When Ti2Rh5Ir [Pbam] is calculated with r2SCAN, the Bader volume averaged over Ti sites is 8.8 Å^3, the Bader volume averaged over Rh sites is 15.4 Å^3 and the Bader volume averaged over Ir sites is 17.3 Å^3.
When RuNiSi [P4/nmm] (fixed PtNiSi cell) is calculated with AM05+SOC, the magnetic moment is 0.25 Bohr magnetons per atom.
We ran r2SCAN+rVV10 on a cinnabar-type HgSe(10-12) slab and found that its E_surf is 0.36 J/m2.
We ran r2SCAN on Ba2PdAuP2 [P-6m2] and found that its lowest Γ-point phonon frequency excluding acoustic modes (imaginary reported as negative) is 60.59 cm-1.
We ran optPBE-vdW on CoAl4 [R-3m] and found that its average volume per atom is 15.0 Å^3/atom.
When Ti2TaMo2 [R-3m] is calculated with r2SCAN, the enthalpy of formation is -0.14 eV per atom.
When YMg3Co [P21/m] is calculated with r2SCAN, the bulk modulus K is 46 GPa.
When Pt2RhIn [I4/mmm] is calculated with r2SCAN, the unscreened Drude ħω_p is 5.21 eV, the unscreened plasma energy (minimum over polarisation directions) is 5.13 eV, the energy of the lowest plasmon mode is 20.63 eV, the −Re(ε)/Im(ε) at a wavelength of 633 nm is 0.12, the absorptance averaged over the solar spectrum in the opaque limit is 37 % and the T_lum (film thickness 10 nm) is 18 %.
When CaPdIn6 [P4/mmm] is calculated with PBEsol, the optical reflectance for 589 nm light is 71.58 %, the refractive index n (λ = 589 nm) is 3.125, the k (589 nm) is 5.193, the refractive index n (λ = 193 nm) is 0.510 and the k (193 nm) is 1.808.
When C4N4O4Ge [P21/c] is calculated with PET-MAD-S 1.6+D3(BJ) (machine-learned potential), the average volume per atom is 14.0 Å^3/atom.
When I41/a CaMoO4(112)/I-42m Zr3GeO8(001), lattice match 2 is calculated with r2SCAN+rVV10, the separation work is 1.16 J/m2, the minimum interfacial distance is 2.18 Å and the interfacial dipole is -0.572 eV.
We ran a dielectric-dependent hybrid with spin–orbit coupling on β-In0.5Ga1.5O3/β-Al0.5In0.5GaO3 on β-In0.5Ga1.5O3(−201) and found that its conduction band lineup (β-Al0.5In0.5GaO3 measured from β-In0.5Ga1.5O3) is 0.268 eV, its calculated E_g(β-In0.5Ga1.5O3) is 4.42 eV and its calculated E_g(β-Al0.5In0.5GaO3) is 4.59 eV.
When ScMo5 [C2/m] is calculated with r2SCAN, the enthalpy of formation is 0.04 eV per atom.
We ran r2SCAN with HSE06 band edges on an Er monovacancy in xenotime ErPO4 (remark: 4f levels left out) and found that its trap level E_t − E_v (2−/3−) is 2.61 eV and its trap depth E_c − E_t (2−/3−) is 5.48 eV.
When GdMgPt [P-62m] is calculated with r2SCAN, the reflectance at 450 nm is 47 %, the reflectance at 550 nm is 58 %, the reflectance at 633 nm is 58 % and the reflectance at 650 nm is 56 %.
When K2CdZn2O4 [C2/m] is calculated with r2SCAN, the effective electron mass in the b direction is 0.33 m_0, the electron effective mass along [100] is 0.38 m_0 and the conduction-band effective mass normal to the (001) plane is 0.41 m_0.
We ran PBEsol on Sn3GeO8 [Cm] and found that its calculated max. energy gap near E_F is 1.952 eV and its calculated occupied-unoccupied gap is 1.952 eV.
We ran r2SCAN with HSE06 band edges on a Ge monovacancy in SrCa3Ge2 [Pmc21] (Wyckoff site 2a, (x, y, z) = (0, 0.36, 0.76), atomic chemical potentials minimizing the defect formation energy) (remark: further charges may be stable) and found that its defect formation energy at the valence band maximum (q = +4) is 0.54 eV, its defect formation energy at the valence band maximum (q = +3) is -0.02 eV, its defect formation energy at the valence band maximum (q = +2) is -0.29 eV, its defect formation energy at the valence band maximum (q = +1) is 0.20 eV and its defect formation energy at the valence band maximum (q = 0) is 1.00 eV.
We ran r2SCAN+rVV10 on Na2Tl3Cd2Te5 [C2/m] and found that its calculated bandgap energy is 0.00 eV.
When WRh8 [I4/mmm] is calculated with PET-OMAD-S (machine-learned potential), the bulk modulus K is 281 GPa.
When RbNbO3 [Cc] is calculated with r2SCAN, the magnetic moment is 0.00 Bohr magnetons per atom.
We ran r2SCAN+rVV10 on TaTeCl9 [P-1] and found that its Bader volume averaged over Ta sites is 10.8 Å^3, its Bader volume averaged over Te sites is 18.9 Å^3 and its Bader volume averaged over Cl sites is 29.8 Å^3.
When Sr2Pt4ZnGe3 [P-4m2] is calculated with r2SCAN, the average volume per atom is 19.6 Å^3/atom.
We ran r2SCAN+rVV10 on Tl3Bi3NpS8 [R-3m] and found that its density of states effective mass for electrons is 0.22 m_0, its N_c at room temperature is 2.6e+18 cm⁻³, its energy difference from the first conduction band to the next with the same spin is 0.36 eV, its m_h* is 0.48 m_0, its density of states effective mass of holes is 0.44 m_0 and its effective density of states in the valence band at room temperature is 7.2e+18 cm⁻³.